Calculated properties

At the DFT-r2SCAN level, a dilute Mg solute in B82-Zr2Al (P63/mmc) (remark: it replaces Zr; with a chemical potential of -0.03 eV for the replaced atom) shows an enthalpy of dissolution of the solute from its elemental form of 0.24 eV.
At the DFT-r2SCAN level, an isolated Al solute atom in 4H-RuBaO3 (P63/mmc) (remark: it replaces Ru; with a chemical potential of -1.73 eV for the replaced atom) shows an enthalpy of dissolution of the solute from its elemental form of -6.82 eV.
According to r2SCAN+rVV10, an isolated Cr solute atom in beta-HgS (F-43m) (remark: it replaces Hg; with a chemical potential of -0.4 eV for the replaced atom) has an enthalpy of dissolution of the solute from its elemental form of -1.00 eV.
At the DFT-r2SCAN level, a dilute As solute in Sc3S4 (C2/m) (remark: it replaces S; with a chemical potential of -2.29 eV for the replaced atom) shows an enthalpy of dissolution of the solute from its elemental form of -0.78 eV.
At the DFT-r2SCAN level, an isolated Mn solute atom in Zn20Ni2Zr (Fd-3m) (remark: it replaces Ni; with a chemical potential of -1.3 eV for the replaced atom) shows an enthalpy of dissolution of the solute from its elemental form of -0.37 eV.
At the DFT-r2SCAN level, a dilute Te solute in FeIr3 (Pm-3m) (remark: it replaces Ir; with a chemical potential of -0.03 eV for the replaced atom) shows an enthalpy of dissolution of the solute from its elemental form of 1.34 eV.
At the DFT-r2SCAN level, an isolated Mn solute atom in TiSb2 (I4/mcm) (remark: it replaces Ti; with a chemical potential of -1.25 eV for the replaced atom) shows an enthalpy of dissolution of the solute from its elemental form of 0.27 eV.
At the r2SCAN+rVV10 level, an isolated Cr solute atom in NiAs-type ScTe (P63/mmc) (remark: it replaces Sc; with a chemical potential of -0.45 eV for the replaced atom) shows an enthalpy of dissolution of the solute from its elemental form of 1.36 eV.
According to DFT-r2SCAN, an isolated Si solute atom in GaTi2C MAX phase (P63/mmc) (remark: it replaces Ga; with a chemical potential of -0.89 eV for the replaced atom) has an enthalpy of dissolution of the solute from its elemental form of -0.99 eV.
At the DFT-r2SCAN level, an isolated Si solute atom in Ga3Co (P42/mnm) (remark: it replaces Ga; with a chemical potential of -0.14 eV for the replaced atom) shows an enthalpy of dissolution of the solute from its elemental form of 0.33 eV.
According to DFT-r2SCAN, a dilute Se solute in Nb3GaC (Cmcm) (remark: it replaces Ga; with a chemical potential of -1.14 eV for the replaced atom) has an enthalpy of dissolution of the solute from its elemental form of -1.31 eV.
According to DFT-r2SCAN, an isolated Cu solute atom in Al3Zr3C5 (P63/mmc) (remark: it replaces Al; with a chemical potential of -0.5 eV for the replaced atom) has an enthalpy of dissolution of the solute from its elemental form of 1.38 eV.
At the DFT-r2SCAN level, an isolated Al solute atom in D019 InNi3 (remark: it replaces In; with a chemical potential of -0.44 eV for the replaced atom) shows an enthalpy of dissolution of the solute from its elemental form of -1.55 eV.
At the DFT-r2SCAN level, an isolated Ta solute atom in GaAu3Ca (Pa-3) (remark: it replaces Ga; with a chemical potential of -0.59 eV for the replaced atom) shows an enthalpy of dissolution of the solute from its elemental form of 0.98 eV.
At the DFT-r2SCAN level, an isolated Ir solute atom in AlFeCo2 (Fm-3m) (remark: it replaces Co; with a chemical potential of -0.45 eV for the replaced atom) shows an enthalpy of dissolution of the solute from its elemental form of -1.05 eV.
At the DFT-r2SCAN level, an isolated Bi solute atom in AlZr3C2 MAX phase (remark: it replaces Al; with a chemical potential of -0.73 eV for the replaced atom) shows an enthalpy of dissolution of the solute from its elemental form of -1.70 eV.